Simulation summary

Cd2SnGeAs4 [Aem2] by LDA → unit cell volume 829.1 Å³, number of formula units Z 4, volume per atom 25.91 Å³
Cr2Pd3Pt3 [Pmmm] by r2SCAN → conventional cell volume 118.5 Å³, number of atoms in the cell 8
ScPb2TaO6 [Amm2] by r2SCAN → conventional cell volume (20 atoms) 277.7 Å³
CsRbPtI6 [F-43m] by PET-MAD-S 1.6 (machine-learned potential) → cell volume V (36 atoms) 1491 Å³